orthorhombic Zr₆Co₂Sn (space group Immm, No. 71) / r²SCAN / magnetic moment: 1.87 μB/formula unit
orthorhombic LuFeCo₅P₄ (space group Amm2, No. 38) / r²SCAN / total magnetization per formula unit: 2.90 μ_B
trigonal PtSnV₂Se₈ (space group P3m1, No. 156) / DFT-LDA (remark: another spin order may be lower) / magnetic moment: 2.26 μB/formula unit
monoclinic Rb₂CeCu₃F₁₂ (space group Cm, No. 8) / r²SCAN / net magnetic moment: 1.00 μB per formula unit
trigonal Tl₂O (space group P-3m1, No. 164) / r2SCAN+rVV10 / magnetic moment: 0.00 μB/formula unit
tetragonal Ba₂MnSbO₆ (space group I4/mmm, No. 139) / r2SCAN+U / net magnetic moment: 4.0 μB per formula unit
Hg3NiO4 (space group P63mc) / r²SCAN / magnetic moment: 0.00 μB per formula unit
rhombohedral Zr₆CBr₁₂ (space group R-3, No. 148) / r²SCAN / total spin moment: 0.00 μB/formula unit
hexagonal MoVS₂Te₂ (space group P-6m2, No. 187) / DFT-LDA / total spin moment: 0.48 μB per formula unit
LiAlSiS4 (space group I222) / HSEsol / net magnetic moment: 0.00 μB per formula unit
tetragonal Sc₄Mg₃Ga (space group P4/mmm, No. 123) / r²SCAN / total magnetic moment per formula unit: 0.8 μB
orthorhombic Cs₂MnTe₂ (space group Ibam, No. 72) / DFT-LDA (remark: other calculations of this phase find no net moment) / net moment per formula unit: 5.0 μB
gamma′-TiCo₃ / GGA-PBEsol (remark: doubtful) / total magnetization per formula unit: 2.75 μ_B
trigonal Hg₂CrOF₅ (space group P3₁, No. 144) / r²SCAN (remark: another spin order may be lower) / total spin moment per formula unit: 3.00 μB
orthorhombic MoC (space group Amm2, No. 38) / r²SCAN / net magnetic moment: 0.00 μB per formula unit
orthorhombic KBaMnO₃ (space group Cmce, No. 64) / PBE+U (remark: another spin order may be lower) / total magnetic moment: 4.00 μB/formula unit